Ag3Ga2 (Pnma) was studied in r2SCAN meta-GGA, where its ε2^inter(0.5 eV) equals 133, its ε2^inter(0.75 eV) equals 71, its ε2^inter(1 eV) equals 64, its ε2^inter(1.25 eV) equals 57, its ε2^inter(1.5 eV) equals 37 and its ε2^inter(2 eV) equals 16.